Crystal & Symmetry & System & Functional & Remark & Result \\
\hline
Li₅La₅Si₄N₁₂ & P4̄b2, No. 117 & Cr_{Li} center, crystallographic site 2c, frac. coords. [0, 0.5, 0] & r2SCAN with HSE06 band edges & - & E(+/2+) - E_VBM 1.77 eV; E_CBM - E(+/2+) 1.77 eV; E(0/+) - E_VBM 2.40 eV; E_CBM - E(0/+) 1.13 eV \\
NaMgGeTe₃ & P3̄1m, No. 162 & gap: HSE06, wavelength: 248, thickness: 500 & r2SCAN with independent particles and HSE06's gap & - & difference in optical absorption threshold between polarizations 0.10 eV; α at λ = 248 nm 71.34 per μm; photovoltaic efficiency limit for an absorber thickness of 500 nm 14.0 %; ion-clamped dielectric constant within the independent-particle approximation (IPA) 7.33 \\
Sb2OSeS & C2/m & - & r2SCAN+SOC & The undoped crystal's own electrons and holes change the coefficient by 10 μV/K or more up to 10¹⁸ per cm³ at 900 K, and the second set's often at heavier doping and lower temperature too. Those values hang on the gap, and on giving electrons and holes the same relaxation time. r2SCAN usually makes a gap too narrow. HSE06 gives these bands a gap of 1.57 eV & largest principal value of the undoped σ/τ tensor at 600 K 0.00024 ×10¹⁸ per Ω m s; largest principal value of the undoped σ/τ tensor at 900 K 0.022 ×10¹⁸ per Ω m s; second-largest eigenvalue of the σ/τ tensor at zero doping and 600 K 3.2e-05 ×10¹⁸ per Ω m s; second-largest eigenvalue of the σ/τ tensor at zero doping and 900 K 0.0029 ×10¹⁸ per Ω m s; smallest eigenvalue of the σ/τ tensor at zero doping and 600 K 2.4e-05 ×10¹⁸ per Ω m s; smallest eigenvalue of the σ/τ tensor at zero doping and 900 K 0.0020 ×10¹⁸ per Ω m s \\
In3GaN2As2 & Cm & +0.5% biaxial strain in the (010) plane & PET-MAD-S 1.6+D3(BJ) (machine-learned potential) & - & lowest zone-centre optic mode frequency (negative when imaginary) 54.62 cm⁻¹ \\
La3Sc3As2S & Cm & - & HSE06 & - & N(E) within ~0.4 eV of E_F 0.710 states/eV per atom \\
Cs2HgSiTe4 & C2/c & (20-1) surface & r2SCAN+rVV10 & - & γ_surf 0.27 J m-2 \\
Ca₅NbN₄F₂ & Amm2, No. 38 & - & r2SCAN & - & electric field gradient V_zz at Nb 0.72 ×10²¹ V/m²; EFG asymmetry (Nb) 0.23; magnitude of the Nb quadrupole coupling constant 5.60 MHz; highest zero-field quadrupole resonance frequency of the Nb nuclei 0.929 MHz; electric field gradient V_zz at F 1.56 ×10²¹ V/m²; EFG asymmetry (F) 0.95 \\
Ag₂Ti₄O₉ & C2/m, No. 12 & Sr_{Ag} center, lattice site 4i, frac. coords [0.06, 0, 0.16] & r2SCAN with HSE06 band edges & further charges may be stable & zero-phonon line for hole capture in charge state 0 2.75 eV; Franck-Condon shift d_FC for capture of a hole by a center of charge 0 0.65 eV; mean energy of the phonons coupled to hole capture by a centre of charge 0 80 meV; lower-bound estimate of the Huang–Rhys parameter S for hole trapping in charge state 0 8.2; classical energy barrier for hole capture by multiphonon emission at charge 0 1.68 eV; E_em (radiative h⁺ capture, initial charge 0) 2.09 eV \\
amorphous silicon lanthanum oxynitride (La/(Si+La) = 0.33, N/(N+O) = 0.55) & - & - & r2SCAN+rVV10 & a learned potential made the glass & amorphous limit of thermal conductivity (Cahill–Pohl) at 300 K 1.1 W/m·K; Cahill-Pohl minimum thermal conductivity at high temperature 1.2 W/m·K; v_L 6.18 km/s; transverse sound velocity v_t 3.25 km/s \\
SrCaSb(100) surface & I4/mmm, No. 139 & d_slab = 12.1 Å & r2SCAN & - & γ_surf 0.74 J m-2 \\
Cs₃Re₂OF₁₀ & I4/mmm, No. 139 & - & r2SCAN & - & electric field gradient V_zz at Re 24.6 ×10²¹ V/m²; EFG asymmetry (Re) 0.20; magnitude of the Re quadrupole coupling constant 1153 MHz; highest zero-field quadrupole resonance frequency of the Re nuclei 343 MHz; electric field gradient V_zz at O -4.26 ×10²¹ V/m²; EFG asymmetry (O) 0.14 \\
HfO2 & Pca21 & La on Hf's site next to Mg on Hf's site & PBE0 & the host may rearrange around La_Hf–Mg_Hf(+2); the host may rearrange around La_Hf–Mg_Hf(+1) & E(+/2+) - E_VBM 0.74 eV \\